First-principles data

crystal & symmetry & method & average longitudinal optical (LO) phonon energy [meV] \\
\hline
monoclinic Lu2Hf2O7 (lutetium hafnate) & C2/m, No. 12 & r2SCAN & 68 \\
Ca3Ge2P4 & P21/c & r2SCAN & 37 \\
orthorhombic potassium nickel sulfide K2Ni3S4 & Fddd, No. 70 & r2SCAN & 16 \\
BaSrS2 & R-3m & r2SCAN+rVV10 and r2SCAN & 34 \\
BiCdO2Cl & P21/m & r2SCAN+rVV10 and r2SCAN & 40 \\
zinc blende magnesium sulphide & - & r2SCAN & 54 \\
orthorhombic calcium tantalum tungsten nitride Ca2TaWN5 & Cmc21, No. 36 & r2SCAN & 58 \\
tetragonal MgSnN2 (magnesium tin nitride) & I-42d, No. 122 & r2SCAN & 82 \\
PdGeS3 & C2/m & r2SCAN+rVV10 and r2SCAN & 41 \\
hexagonal ZnS (zinc(II) sulfide) & P63mc, No. 186 & r2SCAN & 42 \\
cubic barium iridium niobium oxide Ba2IrNbO6 & Fm-3m, No. 225 & r2SCAN & 64 \\
orthorhombic yttrium aluminum selenide YAlSe3 & Ama2, No. 40 & r2SCAN+rVV10 and r2SCAN & 33 \\
orthorhombic manganese aluminum silicide MnAlSi & Pnma, No. 62 & r2SCAN & 56 \\
orthorhombic Li2ZnGeO4 (lithium zinc orthogermanate) & Pmn21, No. 31 & r2SCAN & 78 \\
tetragonal magnesium mercury cadmium sulfide Mg2HgCdS4 & I-42m, No. 121 & r2SCAN & 32 \\
cubic platinum indium oxide PtIn8O8 & Fm-3m, No. 225 & r2SCAN & 57 \\
Ba(C2H2O4)(C2O4)·2H2O & C2/c & r2SCAN+rVV10 and r2SCAN & 58 \\
trigonal Nd2O3 (neodymia) & P-3m1, No. 164 & r2SCAN & 63 \\
orthorhombic AlSbSe3 & Cmc21, No. 36 & r2SCAN+rVV10 and r2SCAN & 21 \\
CaUO4 & R-3m & r2SCAN & 71 \\
monoclinic Hg2WO4 (mercury(I) tungstate) & C2/c, No. 15 & r2SCAN & 40 \\
orthorhombic GeO (germanium(II) oxide) & P212121, No. 19 & r2SCAN & 66 \\
monoclinic lanthanum copper selenide LaCuSe2 & P21/c, No. 14 & r2SCAN & 22 \\
rhombohedral magnesium cadmium selenide MgCdSe2 & R3m, No. 160 & r2SCAN+rVV10 and r2SCAN & 31 \\